formula  space group  method  result
monoclinic intermetallic Ni₃Rh₂Ir₂  C2/m, no. 12  r²SCAN  field gradient Vzz (Rh) -1.42 ×10²¹ V/m²; field gradient's asymmetry (Rh) 0.48
rhombohedral intermetallic Sc₂Cr₂Co₁₅  R3̄m, no. 166  r²SCAN  field gradient Vzz (Sc) 2.76 ×10²¹ V/m²; field gradient's asymmetry (Sc) 0.00; quadrupole coupling size (Sc) 14.7 MHz; highest NQR line (Sc) 3.15 MHz; field gradient Vzz (Cr) 4.69 ×10²¹ V/m²; field gradient's asymmetry (Cr) 0.00
tetragonal PaCs₂I₂Cl₄  I4/mmm, no. 139  r2SCAN+rVV10  field gradient Vzz (Cs) 2.42 ×10²¹ V/m²; field gradient's asymmetry (Cs) 0.00; quadrupole coupling size (Cs) 0.201 MHz; highest NQR line (Cs) 0.043 MHz; field gradient Vzz (I) 7.47 ×10²¹ V/m²; field gradient's asymmetry (I) 0.00
PrNi9Si2  I41/amd  r²SCAN  field gradient Vzz (Si) 2.64 ×10²¹ V/m²; field gradient's asymmetry (Si) 0.06
orthorhombic intermetallic Ti₂VMo₃  Cmmm, no. 65  r²SCAN  field gradient Vzz (V) 0.19 ×10²¹ V/m²; field gradient's asymmetry (V) 0.92; quadrupole coupling size (V) 0.236 MHz; highest NQR line (V) 0.046 MHz
rhombohedral Li₂CdZnF₆ (lithium cadmium zinc fluoride)  R3, no. 146  r²SCAN  field gradient Vzz (Cd) 4.49 ×10²¹ V/m²; field gradient's asymmetry (Cd) 0.00; field gradient Vzz (Zn) 1.16 ×10²¹ V/m²; field gradient's asymmetry (Zn) 0.00; quadrupole coupling size (Zn) 3.42 MHz; highest NQR line (Zn) 1.03 MHz
rhombohedral Mn₄As₆S₃  R3m, no. 160  r²SCAN  field gradient Vzz (S) -2.05 ×10²¹ V/m²; field gradient's asymmetry (S) 0.75; quadrupole coupling size (S) 3.45 MHz; highest NQR line (S) 1.88 MHz
NaCuH3  P-1  r²SCAN  field gradient Vzz (Cu) -6.44 ×10²¹ V/m²; field gradient's asymmetry (Cu) 0.03; quadrupole coupling size (Cu) 34.2 MHz; highest NQR line (Cu) 17.1 MHz
NaCdSe  P-1  r2SCAN+rVV10  field gradient Vzz (Na) -0.54 ×10²¹ V/m²; field gradient's asymmetry (Na) 0.80; quadrupole coupling size (Na) 1.36 MHz; highest NQR line (Na) 0.747 MHz; field gradient Vzz (Cd) -13.1 ×10²¹ V/m²; field gradient's asymmetry (Cd) 0.13
Ta2RhAu  Pmmm  r²SCAN  field gradient Vzz (Ta) -6.43 ×10²¹ V/m²; quadrupole coupling size (Ta) 493 MHz; highest NQR line (Ta) 101 MHz; field gradient Vzz (Rh) -5.43 ×10²¹ V/m²; field gradient's asymmetry (Rh) 0.84
triclinic BaRhS₂O₈  P1̄, no. 2  r²SCAN  field gradient Vzz (Ba) -16.6 ×10²¹ V/m²; field gradient's asymmetry (Ba) 0.56; quadrupole coupling size (Ba) 94.9 MHz; highest NQR line (Ba) 49.9 MHz; field gradient Vzz (Rh) -6.98 ×10²¹ V/m²; field gradient's asymmetry (Rh) 0.32
monoclinic C₁₆H₁₂CuN₈  C2/c, no. 15  r2SCAN+rVV10  field gradient Vzz (Cu) -12.8 ×10²¹ V/m²; field gradient's asymmetry (Cu) 0.33; quadrupole coupling size (Cu) 68.2 MHz; highest NQR line (Cu) 34.7 MHz
hexagonal Hf₄CuInN₂ (hafnium copper indium nitride)  P6̄m2, no. 187  r²SCAN  field gradient Vzz (Cu) -9.58 ×10²¹ V/m²; field gradient's asymmetry (Cu) 0.00; quadrupole coupling size (Cu) 51.0 MHz; highest NQR line (Cu) 25.5 MHz; field gradient Vzz (In) -21.9 ×10²¹ V/m²; field gradient's asymmetry (In) 0.00
tetragonal Sc₂RhGe₂ (scandium rhodium germanide)  P4/mbm, no. 127  r²SCAN  field gradient Vzz (Sc) -1.23 ×10²¹ V/m²; field gradient's asymmetry (Sc) 0.53; quadrupole coupling size (Sc) 6.57 MHz; highest NQR line (Sc) 1.37 MHz; field gradient Vzz (Rh) -4.37 ×10²¹ V/m²; field gradient's asymmetry (Rh) 0.00
rhombohedral La₂MgPtO₆ (lanthanum magnesium platinum oxide)  R3̄, no. 148  r²SCAN  field gradient Vzz (La) 11.5 ×10²¹ V/m²; field gradient's asymmetry (La) 0.00; quadrupole coupling size (La) 57.2 MHz; highest NQR line (La) 12.3 MHz; field gradient Vzz (Mg) 0.38 ×10²¹ V/m²; field gradient's asymmetry (Mg) 0.00
triclinic La₄FeGa₃O₁₂ (lanthanum iron gallium oxide)  P1̄, no. 2  r2SCAN+U  field gradient Vzz (Fe) -0.61 ×10²¹ V/m²; field gradient's asymmetry (Fe) 0.33